{"formula": "Sc₄ZnS₂", "sg": "Cmcm", "xc": "r²SCAN", "magnetic moment [μB per formula unit]": 0.00}
{"formula": "LaMnSb", "sg": "P4/nmm", "xc": "r²SCAN", "magnetic moment [μB per formula unit]": 3.20}
{"formula": "Bi3SeS3", "sg": "P21/m", "xc": "r2SCAN+rVV10", "magnetic moment [μB per formula unit]": 0.00}
{"formula": "NiAuIn₂", "sg": "P3̄m1", "xc": "r²SCAN", "magnetic moment [μB per formula unit]": 0.00}
{"formula": "CrTaOCl5", "sg": "P1", "xc": "r2SCAN+U", "magnetic moment [μB per formula unit]": 0.00}
{"formula": "FeBSi", "sg": "C2/m", "xc": "BEEF-vdW", "remark": "other calculations of this phase find no net moment", "magnetic moment [μB per formula unit]": 0.58}
{"formula": "LiScCu₂", "sg": "Fm3̄m", "xc": "GGA-PBE", "magnetic moment [μB per formula unit]": 0.00}
{"formula": "Cs₃Mn₂Se₄", "sg": "C2/c", "xc": "r²SCAN", "magnetic moment [μB per formula unit]": 0.00}
{"formula": "MnTiI₄", "sg": "P2/m", "xc": "r2SCAN+U+rVV10", "remark": "the magnetic order is undecided", "magnetic moment [μB per formula unit]": 0.00}
{"formula": "Lu₃GaN", "sg": "Pm3̄m", "xc": "r²SCAN", "magnetic moment [μB per formula unit]": 0.00}
{"formula": "Zr4Rh2N", "sg": "Fd-3m", "xc": "GGA-PBEsol", "magnetic moment [μB per formula unit]": 0.00}
{"formula": "BaBeSi", "sg": "P6₃/mmc", "xc": "GGA-PBE", "magnetic moment [μB per formula unit]": 0.00}
{"formula": "Ba₂PtI₂", "sg": "R3̄m", "xc": "optB86b-vdW", "magnetic moment [μB per formula unit]": 0.00}
{"formula": "MgCuAg2", "sg": "I4/mmm", "xc": "r²SCAN", "magnetic moment [μB per formula unit]": 0.00}
{"formula": "MnP-type CrAs", "xc": "optB86b-vdW", "remark": "in its own antiferromagnetic order", "magnetic moment [μB per formula unit]": 0.00}
{"formula": "Sr₂IrO₂S₂", "sg": "I4/mmm", "xc": "GGA-PBE", "remark": "another spin order may be lower", "magnetic moment [μB per formula unit]": 0.87}